{"formula": "Cr3NiRh6", "sg": "P21/m", "xc": "r2SCAN", "energy above hull [meV/atom]": 37, "cohesive energy [eV/atom]": 4.88, "states at Fermi level [per eV per atom]": 0.92, "unenhanced Sommerfeld coefficient [mJ/(mol K²)]": 21.8, "density [g/cm³]": 10.45}
{"formula": "Zr4NiRu", "sg": "I422", "xc": "r2SCAN", "energy above hull [meV/atom]": 53, "cohesive energy [eV/atom]": 5.96, "states at Fermi level [per eV per atom]": 1.29, "unenhanced Sommerfeld coefficient [mJ/(mol K²)]": 18.30, "density [g/cm³]": 7.52}
{"formula": "La5Fe3In2", "sg": "I213", "xc": "r2SCAN", "energy above hull [meV/atom]": 284, "cohesive energy [eV/atom]": 3.87, "states at Fermi level [per eV per atom]": 0.82, "unenhanced Sommerfeld coefficient [mJ/(mol K²)]": 19.3, "density [g/cm³]": 6.76}
{"formula": "SrHfTe3", "sg": "Pnma", "xc": "r2SCAN+rVV10", "energy above hull [meV/atom]": 55, "cohesive energy [eV/atom]": 4.58, "states at Fermi level [per eV per atom]": 0.03, "unenhanced Sommerfeld coefficient [mJ/(mol K²)]": 0.30, "density [g/cm³]": 6.81, "formation energy with spin-orbit coupling [eV/atom]": -1.342}
{"formula": "SrNiCu2", "sg": "R3m", "xc": "r2SCAN", "energy above hull [meV/atom]": 13, "cohesive energy [eV/atom]": 3.60, "states at Fermi level [per eV per atom]": 0.44, "unenhanced Sommerfeld coefficient [mJ/(mol K²)]": 4.12, "density [g/cm³]": 5.96}
{"formula": "ScGe (scandium monogermanide)", "sg": "Cmcm", "xc": "r2SCAN", "isochoric heat capacity (50 K) [J/(mol K)]": 9.8, "isochoric heat capacity (100 K) [J/(mol K)]": 28.6, "isochoric heat capacity (200 K) [J/(mol K)]": 42.6, "isochoric heat capacity (298 K) [J/(mol K)]": 46.4, "isochoric heat capacity (600 K) [J/(mol K)]": 49.0, "isochoric heat capacity (1000 K) [J/(mol K)]": 49.6}
{"formula": "ScPd8Sb2", "sg": "Immm", "xc": "r2SCAN", "energy above hull [meV/atom]": 30, "cohesive energy [eV/atom]": 4.39, "states at Fermi level [per eV per atom]": 0.33, "unenhanced Sommerfeld coefficient [mJ/(mol K²)]": 8.6, "density [g/cm³]": 10.22, "formation energy with spin-orbit coupling [eV/atom]": -0.572}
{"formula": "La2Co2Sn", "sg": "Cmmm", "xc": "r2SCAN", "energy above hull [meV/atom]": 135, "cohesive energy [eV/atom]": 4.44, "states at Fermi level [per eV per atom]": 0.62, "unenhanced Sommerfeld coefficient [mJ/(mol K²)]": 7.30, "density [g/cm³]": 7.19, "formation energy with spin-orbit coupling [eV/atom]": -0.326}
{"formula": "SbVS4", "sg": "C2/m", "case": "2D slab, 1 layer", "xc": "PBEsol+DMFT", "electronic heat capacity coefficient γ [mJ/(mol K²)]": 31.476}
{"formula": "VNi12Ge3", "sg": "P4/mmm", "xc": "r2SCAN", "energy above hull [meV/atom]": 1, "cohesive energy [eV/atom]": 4.75, "states at Fermi level [per eV per atom]": 0.29, "unenhanced Sommerfeld coefficient [mJ/(mol K²)]": 10.9, "density [g/cm³]": 9.20}
{"formula": "BaN2 (barium diazenide)", "sg": "I4/mmm", "xc": "PBEsol", "lowest optical phonon at the zone centre (negative if imaginary) [cm⁻¹]": 222.9, "mean linear thermal expansion coefficient at 300 K [10⁻⁶/K]": 16.54, "thermal expansion coefficient across the c axis at 300 K [10⁻⁶/K]": 20.11, "thermal expansion coefficient along the c axis at 300 K [10⁻⁶/K]": 9.402, "mean Grüneisen parameter at 300 K": 1.615, "heat capacity at constant pressure at 300 K [J/(mol K)]": 63.60}
{"formula": "Sr3Pd3Sn", "sg": "Cmcm", "xc": "r2SCAN", "energy above hull [meV/atom]": 47, "cohesive energy [eV/atom]": 3.68, "states at Fermi level [per eV per atom]": 0.50, "unenhanced Sommerfeld coefficient [mJ/(mol K²)]": 8.26, "density [g/cm³]": 6.31, "formation energy with spin-orbit coupling [eV/atom]": -0.685}